Simulation summary

compound; space group; functional; remark; result
body-centered orthorhombic beryllium hydride; -; HSE06; -; cell volume (Z = 12) 280.8 Å³
Na2Ba4C12H7; P-6m2; r²SCAN+rVV10; -; "unit cell volume (Z = 1) 351.5 Å³; volume per atom 14.06 Å³"
Mo2CrMn3; R-3m; PET-OMat-S (machine-learned potential); -; "unit cell volume (hexagonal axes) 225.3 Å³; number of atoms in the cell 18"
Zr2Ta2Pt; I4/mmm; PET-OMAD-S (machine-learned potential); -; volume of the conventional unit cell (10 atoms) 185.3 Å³
Mo; Fddd; SevenNet-0 (machine-learned potential); doubtful: it relaxed to a cell whose proportions differ from the given one's by over 8%; unit-cell volume (8 atoms) 129.1 Å³
CsFe2F7; Cmcm; r²SCAN+U; -; unit cell volume (Z = 4) 654.8 Å³
SnTe3; P4/mmm; vdW-DF3-opt1; -; unit cell volume (Z = 1) 127.0 Å³
SnGe; I-4m2; PBE; -; volume of the conventional unit cell (4 atoms) 95.05 Å³
ordered InAs0.2Sb0.8; R3m; PET-MAD-S 1.6 (machine-learned potential); -; "unit cell volume (hexagonal axes, 30 atoms) 1008 Å³; volume per atom 33.60 Å³"
SrCaTe2; P4/mmm; r²SCAN-L; -; "conventional cell volume 139.1 Å³; number of formula units Z 1"
yttrium(III) selenide; R-3c; r²SCAN; -; conventional cell volume (hexagonal axes, Z = 6) 865.6 Å³
Ta4VCo5; P4/mmm; MACE-MPA-0 (machine-learned potential); -; volume of the conventional unit cell (Z = 1) 137.0 Å³
BaCu3O4; Cmmm; r²SCAN; -; "cell volume V 239.2 Å³; number of formula units Z 2"
TiNb3O6; R-3; r²SCAN+rVV10; -; "cell volume (hexagonal axes) 777.6 Å³; number of atoms in the cell 60; volume per atom 12.96 Å³"
Zr2CBr2 MXene; -; r²SCAN+rVV10; -; "volume of the unit cell 100.2 Å³; number of atoms in the cell 5; volume per atom 20.04 Å³"
Pb3HgS4; P4/mmm; r²SCAN; -; "unit cell volume 203.3 Å³; number of atoms in the cell 8"
Ag4SiGeSeS5; Cm; SevenNet-l3i5 (machine-learned potential); -; conventional cell volume (24 atoms) 557.2 Å³
In2AlN3; P3m1; LDA; -; cell volume (12 atoms) 162.6 Å³
RaPtBr6; R-3m; PBEsol; -; unit cell volume (hexagonal axes, 24 atoms) 730.7 Å³
TiV2O4; C2/m; r²SCAN; -; "unit cell volume 144.1 Å³; number of atoms in the cell 14"
VRh; P4/mmm; r²SCAN; -; volume of the unit cell (Z = 1) 26.80 Å³
NbNiIrPt; Pmmm; HSE06; -; "cell volume V 56.44 Å³; number of atoms in the cell 4"
Zr3In2Al; P4/mmm; r²SCAN; -; cell volume (Z = 1) 126.2 Å³
Ni5PdIn9; P31m; r²SCAN; -; "conventional cell volume 270.3 Å³; number of atoms in the cell 15; volume per atom 18.02 Å³"